Calculated properties

At the PBE level, cubic antiperovskite BiCa<sub>3</sub>N shows a volume of the unit cell (Z = 1) of 119.0 Å³.
According to rVV10, CO<sub>2</sub> [#136] (remark: doubtful: two programs disagree under rVV10) has a volume of the unit cell of 83.75 Å³ and a number of atoms in the cell of 6.
According to r2SCAN, antiperovskite Co<sub>3</sub>InN has a volume of the unit cell of 55.70 Å³, a number of atoms in the cell of 5 and a volume per atom of 11.14 Å³.
At the r2SCAN level, RuSb<sub>3</sub>Ti<sub>5</sub> [#193] shows a volume of the unit cell of 324.0 Å³, a number of atoms in the cell of 18 and a volume per atom of 18.00 Å³.
At the r2SCAN level, NiRh4Ir [C2/c] shows a volume of the unit cell (24 atoms) of 322.3 Å³.
At the PBEsol level, CaNbIr2Al [I-4m2] shows a volume of the unit cell (Z = 2) of 189.5 Å³ and a volume per atom of 18.95 Å³.
According to LDA, GePt<sub>2</sub>Ru<sub>2</sub>Si<sub>3</sub> [#6] has a volume of the unit cell (8 atoms) of 113.4 Å³ and a volume per atom of 14.17 Å³.
At the PBE level, MgCu2 [P6/mmm] shows a volume of the unit cell of 43.56 Å³, a number of formula units Z of 1 and a volume per atom of 14.52 Å³.
According to EAM (force field), Ag<sub>2</sub>Al<sub>3</sub>Ni [#156] (remark: doubtful: it relaxed to a cell whose proportions differ from the given one's by over 8%) has a volume of the unit cell of 95.89 Å³ and a number of formula units Z of 1.
At the r2SCAN level, B<sub>2</sub>Os<sub>2</sub>Ru [#139] shows a volume of the unit cell (Z = 2) of 116.1 Å³ and a volume per atom of 11.61 Å³.
According to r2SCAN, PtTe<sub>5</sub> [#10] has a volume of the unit cell of 180.7 Å³ and a number of atoms in the cell of 6.
At the rSCAN level, AgF<sub>4</sub>Sc [#166] shows a volume of the unit cell (hexagonal axes) of 233.1 Å³, a number of formula units Z of 3 and a volume per atom of 12.95 Å³.
At the PBEsol level, GeO<sub>8</sub>SiSnTi [#44] shows a volume of the unit cell of 238.2 Å³ and a number of atoms in the cell of 24.
At the r2SCAN level, InN<sub>4</sub>ScY<sub>2</sub> [#119] shows a volume of the unit cell (16 atoms) of 215.0 Å³.
According to PET-OMat-S (machine-learned potential), AgGaS<sub>2</sub> [#156] has a volume of the unit cell (4 atoms) of 77.82 Å³.
At the MACE-MPA-0 (machine-learned potential) level, CoGePdSi [#31] shows a volume of the unit cell (8 atoms) of 112.0 Å³.